Simulation summary

Q: What does DFT-r2SCAN give for Ca2Co2Ge2N (C2/m)?
A: The states at the Fermi level per eV per atom of its element (Ca 3d) is 0.21, the states at the Fermi level per eV per atom of its element (Co 3d) is 0.83, the states at the Fermi level per eV per atom of its element (Ge 4s) is 0.022, the states at the Fermi level per eV per atom of its element (Ge 4p) is 0.30 and the states at the Fermi level per eV per atom of its element (N 2p) is 0.27.